With DFT (r2SCAN), we obtain for LaMgRhGe2 in I-4m2 a La-site V$_{zz}$ of 1.85 ×10²¹ V/m², an electric field gradient asymmetry η at the lanthanum nucleus of 0.00, a magnitude of C$_{Q}$(La) of 9.21 MHz, a highest-frequency La NQR line of 1.97 MHz, a Mg-site V$_{zz}$ of 0.19 ×10²¹ V/m² and an electric field gradient asymmetry η at the magnesium nucleus of 0.00.
With DFT (r2SCAN), we obtain for LiZrNiGa in F$\bar{4}$3m, #216 (600 K) a median MFP of heat-carrying phonons of 17 nm, a thermal-conductivity-weighted median phonon group velocity of 2.7 km s⁻¹ and a median heat-carrier lifetime of 7.0 ps.
With DFT (r2SCAN), we obtain for HfSnO$_{4}$ in I4$_{1}$/a, #88 (remark: elastically unstable) an elastic tensor component C$_{11}$ of 412 GPa, an elastic tensor component C$_{12}$ of 148 GPa, an elastic tensor component C$_{13}$ of 104 GPa, an elastic tensor component C$_{33}$ of 306 GPa, an elastic tensor component C$_{44}$ of 27.8 GPa and an elastic tensor component C$_{66}$ of -82.0 GPa.
With Meep, on r²SCAN+rVV10, we obtain for Ir2SnSb in P-6m2 a photomask dense-line image contrast of 93.7 % and a reticle-induced offset in best focus between two pitches of 7.2 nm.
Calculations on SrAl$_{2}$As$_{2}$ in R$\bar{3}$m, #166 with r²SCAN+rVV10 yield an average Sr vibrational frequency ω$_{av}$ of 119 cm^-1, an average Al vibrational frequency ω$_{av}$ of 266 cm^-1 and an average As vibrational frequency ω$_{av}$ of 159 cm^-1.
Calculations on TiV$_{2}$S$_{7}$ in P2$_{1}$/m, #11 with r²SCAN+rVV10 (remark: the magnetic order is undecided) yield a largest atom-resolved magnetic moment of 1.28 μB, a J$_{s}$ of 0.00 T, a magnitude of the spin polarisation of the Fermi-level density of states of 0.00 % and an energy advantage of parallel spin alignment over the best alternative arrangement of 0.0 meV per magnetic atom.
Calculations on ringwoodite (dimagnesium silicate) (+3% (110) biaxial strain) with DFT (PBEsol) yield a static dielectric constant of 9. In experiments on unstrained Mg2SiO4 (forsterite, Pnma), the static permittivity is 6.2 (298 K).
With r²SCAN+rVV10, we obtain for Cu4ZrTe4 in I-42m a magnetic moment per atom of 0.0 μB per atom.
Calculations on Co2Al in Cmmm with DFT (r2SCAN) yield a bandwidth of hyperbolic dispersion of 0.00 eV and an average imaginary part of the interband relative permittivity (800–2500 nm) of 25.
With DFT (r2SCAN), we obtain for Ni$_{4}$FeS$_{4}$ in I$\bar{4}$2m, #121 a reflectivity (450 nm) of 49 %, a reflectivity (550 nm) of 57 %, a reflectivity (633 nm) of 59 % and a reflectivity (650 nm) of 59 %.
Calculations on BaAg$_{2}$Ga$_{2}$ in I4/mmm, #139 with DFT (r2SCAN) yield a Ga-site V$_{zz}$ of -0.88 ×10²¹ V/m², an electric field gradient asymmetry η at the gallium nucleus of 0.00, a magnitude of C$_{Q}$(Ga) of 3.66 MHz and a highest-frequency Ga NQR line of 1.83 MHz.
With DFT (r2SCAN), we obtain for a (10-2) slab of monoclinic PrAl3B4O12 (terminated by O (out of 3 O) over half a layer of B4O6, 2 O (out of 3 O) and PrAl3, from the bulk band edges) (remark: 4f levels left out) a surface electron affinity (EA) of 2.5 eV.
With linear response in r²SCAN, we obtain for Nb$_{2}$ReRu in Fm$\bar{3}$m, #225 an electron-phonon coupling constant of 1.11.
With DFT (r2SCAN), we obtain for Nb$_{2}$Ru$_{3}$Ge$_{2}$ in R3m, #160 a vib. free energy (50 K) of 35 meV atom⁻¹, a vib. free energy (100 K) of 32 meV atom⁻¹, a vib. free energy (200 K) of 18 meV atom⁻¹, a vib. free energy (298 K) of -8 meV atom⁻¹, a vib. free energy (600 K) of -129 meV atom⁻¹ and a vib. free energy (1000 K) of -348 meV atom⁻¹.
With r²SCAN+rVV10, we obtain for Ti$_{3}$Zn$_{2}$N in P4$_{1}$32, #213 a largest atom-resolved magnetic moment of 0.44 μB, a J$_{s}$ of 0.32 T, a magnitude of the spin polarisation of the Fermi-level density of states of 44 % and an energy advantage of parallel spin alignment over the best alternative arrangement of 8 meV per magnetic atom.
Calculations on Sn3Si7 in I-4m2 (+3% uniaxial strain along [110]) with GFN1-xTB (tight binding) yield a strain energy E$_{s}$ of 4.430 meV atom⁻¹ and an applied uniaxial stress (σ > 0 for tension) of 1.989 GPa.
Calculations on Li$_{2}$MgPt$_{2}$Si$_{2}$ in R$\bar{3}$m, #166 with DFT (r2SCAN) yield an electric field gradient asymmetry η at the silicon nucleus of 0.00.
With r²SCAN+rVV10, we obtain for SnI$_{2}$O$_{6}$F$_{2}$ in P2$_{1}$, #4 (300 K) a κ$_{ph}$ ∥ a of 3.9 W/m·K, a b-direction phonon thermal conductivity k$_{ph}$ of 1.2 W/m·K and a lattice thermal conductivity κ$_{l}$ in the c direction of 3.4 W/m·K.
With r²SCAN+rVV10, we obtain for Na$_{2}$MnCrTe$_{4}$ in P2/m, #10 a worst-axis ρ$_{0λ}$ of 102 ×10⁻¹⁶ Ω m² and a spin polarisation of the current of 100 %.
With DFT (r2SCAN), we obtain for Li$_{2}$ZnSnF$_{6}$ in R3, #146 a distance to the convex hull of 77 meV atom⁻¹, an atomization energy per atom of 4.01 eV atom⁻¹, a density ρ of 4.51 g/cm3 and a formation enthalpy with spin-orbit coupling of -2.687 eV atom⁻¹.
Calculations on Sr$_{3}$Fe$_{2}$CmO$_{8}$ in Amm2, #38 with r²SCAN+U yield a mean Sr Bader volume of 15.9 Å³, a mean Fe Bader volume of 6.9 Å³, an average Bader volume of Cm of 17.5 Å³ and a mean O Bader volume of 13.2 Å³.
With r²SCAN+rVV10, we obtain for amorphous HZO (Hf:Zr = 53:47) (remark: a learned potential made the glass) a mean Born effective charge of hafnium of 5.02 e, a mean Born effective charge of oxygen of -2.54 e and a mean Born effective charge of zirconium of 5.17 e.
With DFT (r2SCAN), we obtain for Tl2Cu2NpS4 in C2/m a largest phonon frequency in the Brillouin zone of 301 cm^-1, an arithmetic mean of the phonon frequencies of 144 cm^-1, a Θ$_{D}$ from the first moment of the phonon DOS of 275 K, a largest gap in the phonon spectrum of 53 cm^-1, an energy of zero-point lattice vibrations of 26.7 meV atom⁻¹ and a mass-specific isochoric heat capacity at 298 K of 0.236 kJ/(kg K).
With r²SCAN, for the best-conducting or the mean polarisation, we obtain for CaScBi in P4/nmm, #129 (wavelength: 633, thickness: 10) (remark: above a zero of ε1 at 0.51 eV that is too damped to count) a first plasmon energy E$_{p}$ (best-conducting or mean polarisation) of 12.71 eV.
With r²SCAN+U, we obtain for Fr2NpI6 in Fm-3m a distance to the convex hull of 0.0 meV atom⁻¹ and a density ρ of 5.41 g/cm3.
Calculations on the (010) surface of BaBOF3 in P21/c (ending in F over B, from the bulk band edges) with hybrid DFT (HSE06) yield a surface electron affinity (EA) of 1.9 eV.
Calculations on ScAlCO in R-3m (temperature: 300, bands: hse06, carriers: electrons, doping: 19) with phonons at Γ and the response to a field (r²SCAN) yield a static dielectric constant used in AMSET of 21.8 and an effective PO phonon energy ħω_PO of 71 meV.
With r²SCAN+rVV10, we obtain for BaS(100) [Fm$\bar{3}$m] on top of MgTa$_{2}$O$_{6}$(100) [P4$_{2}$/mnm] a work of separation W$_{sep}$ of 0.889 J m⁻², a minimum interfacial distance of 2.49 Å and an interface dipole barrier of -2.63 eV.
Calculations on (H$_{3}$O)Br·H$_{2}$O in P2$_{1}$/c, #14 with r²SCAN+rVV10 yield an elastic tensor component C$_{44}$ of 8.1 GPa, an elastic tensor component C$_{55}$ of 6.3 GPa, an elastic tensor component C$_{66}$ of 9.7 GPa, an elastic tensor component C$_{15}$ of -0.9 GPa, an elastic tensor component C$_{25}$ of 0.0 GPa and an elastic tensor component C$_{35}$ of -3.7 GPa.
With r²SCAN+U+rVV10, we obtain for Bi$_{2}$MnBr$_{8}$ in C2/m, #12 a magnitude of C$_{Q}$(Mn) of 11.4 MHz and a highest-frequency Mn NQR line of 3.29 MHz.
Calculations on YTi$_{2}$Al$_{4}$ in I4/mmm, #139 with r²SCAN+SOC yield a mean atomic volume of 18 Å^3/atom.
With DFT (PBEsol), we obtain for Ga$_{4}$Al$_{4}$Sb$_{5}$As$_{3}$ in P3m1, #156 ((11$\bar{2}$0) in-plane biaxial strain of -2.25%, no out-of-plane cell relaxation) a strain energy E$_{s}$ of 12.68 meV atom⁻¹ and a direction-averaged in-plane stress σ$_{ip}$ (positive for tension) of -3.489 GPa.